First-principles data

r2SCAN+rVV10 gives Sm₂NiGeRu₂O₁₂ (P312) a spin-spiral stabilization energy relative to the most stable collinear configuration of 1.1 meV per magnetic atom, a spin-spiral rotation angle per unit length of 509 ° per nm, a pitch length of the magnetic spiral of 7 Å and an angular deviation δθ from collinearity for the nearest twisted spin pair in the magnetic spiral of 86 degrees.